NbPd in P4/mmm by HSE06 → volume of the conventional unit cell 31.83 Å³, number of formula units Z 1
Ca7Cu8MgO16 in P-4m2 by HSE06 → volume of the conventional unit cell 373.8 Å³, number of atoms in the cell 32, volume per atom 11.68 Å³
V4P3S in Pmm2 by r²SCAN → volume of the conventional unit cell 113.3 Å³, number of formula units Z 1
rhombohedral CrHfC2 in #166 by GGA-PBE (remark: doubtful) → volume of the conventional unit cell (hexagonal axes) 124.4 Å³, number of atoms in the cell 12
tetragonal Cd3Hg2SeTe4 in #119 by Stillinger-Weber (force field) → volume of the conventional unit cell 654.1 Å³, number of atoms in the cell 20
tetragonal BaGe4 in #139 by r²SCAN → volume of the conventional unit cell (10 atoms) 246.6 Å³
trigonal CaNb2O6 in #162 by MACE-MPA-0 (machine-learned potential) → volume of the conventional unit cell (9 atoms) 125.4 Å³, volume per atom 13.94 Å³
orthorhombic WNi6Zn in #65 by r²SCAN → volume of the conventional unit cell 181.0 Å³, number of atoms in the cell 16
AgAu2I3 in P-421m by r²SCAN+rVV10 → volume of the conventional unit cell 381.6 Å³, number of formula units Z 2
Ca2CdSb2 in Pnma by HSE06+D3 → volume of the conventional unit cell 551.6 Å³, number of atoms in the cell 20
tetragonal Ba2HFBr2 in #115 by HSE06 → volume of the conventional unit cell (Z = 1) 153.3 Å³
orthorhombic Sr3Au3Al2 in #63 by r²SCAN → volume of the conventional unit cell 825.3 Å³, number of atoms in the cell 32, volume per atom 25.79 Å³
ZrSSe in P3m1 by MACE-MPA-0+D3(BJ) (machine-learned potential) → volume of the conventional unit cell 70.07 Å³, number of atoms in the cell 3
monoclinic ZrSn2Br8 in #12 by r²SCAN+rVV10 → volume of the conventional unit cell 714.6 Å³, number of formula units Z 2, volume per atom 32.48 Å³
Ag2HgO2 in C2/c by r²SCAN+rVV10 → volume of the conventional unit cell (Z = 4) 336.8 Å³
rhombohedral InAlSe3 in #155 by MACE-MPA-0 (machine-learned potential) → volume of the conventional unit cell (hexagonal axes) 709.5 Å³, number of formula units Z 6